Calculated properties

A disordered solid solution of AgAlSe1.5S0.5 (space group I-42d, no. 122) was studied in DFT-HSE06, where its calculated E_g (with SOC) equals 2.44 eV and its calculated bandgap bowing coefficient b equals 0.29 eV.

Within DFT-HSE06, SnBiAsS (space group Pmm2) is found to have a calculated E_g (with SOC) of 0.00 eV.

Within DFT-HSE06, Sn2Zn4SeS3Cl8 (space group P2/c, no. 13) is found to have a calculated E_g (with SOC) of 2.30 eV.

Within DFT-HSE06, Pb2Cs3F9 (space group P-3m1, no. 164) is found to have a calculated E_g (with SOC) of 0.00 eV.

Within r²SCAN+rVV10, UOCl (space group R-3m, no. 166) is found to have a calculated E_g (with SOC) of 0.06 eV.

Within DFT-HSE06, SnIn2GeP4 (space group Fmm2, no. 42) is found to have a calculated E_g (with SOC) of 0.00 eV.

A random alloy of LuNb0.35Ta0.65O4 (space group C2/c) was studied in DFT-HSE06, where its calculated E_g (with SOC) equals 5.28 eV, its calculated direct band gap equals 5.50 eV and its calculated bandgap bowing coefficient b equals 1.19 eV.

Within DFT-r2SCAN, NbRh2Au (space group P4/mmm) is found to have a calculated E_g (with SOC) of 0.00 eV.